[rVV10] Ca₂NiO₃Br (space group P4/nmm, #129): total magnetic moment per formula unit = 0.97 μB
[DFT (r2SCAN)] NdScSb (space group I4/mmm) (remark: other calculations of this phase find no net moment): total magnetic moment per formula unit = 5.03 μB
[DFT (PBEsol)] PdFe₂CoNi (space group P4mm, #99) (remark: another spin order may be lower): total magnetic moment per formula unit = 8.09 μB
[DFT (r2SCAN)] Rb24La7NbSb16O48 (space group Cm): total magnetic moment per formula unit = 0.00 μB